Computed values

1. BiCuW2O8 [P-1]: r²SCAN energy above hull 28 meV/atom, cohesive energy 5.62 eV/atom, density 7.98 g/cm³, formation energy with spin-orbit coupling -1.831 eV/atom
2. K8Br5Cl3 [R-3m]: r2SCAN+rVV10 energy above hull 4 meV/atom, cohesive energy 3.26 eV/atom, density 2.56 g/cm³
3. intermetallic Zr2NiRuBi2 [I-42d]: r²SCAN energy above hull 0.0 meV/atom, cohesive energy 5.02 eV/atom, density 9.96 g/cm³, formation energy with spin-orbit coupling -0.488 eV/atom
4. LiTlSiF6 [P312]: r²SCAN energy above hull 19 meV/atom, cohesive energy 4.62 eV/atom, density 4.47 g/cm³, formation energy with spin-orbit coupling -3.085 eV/atom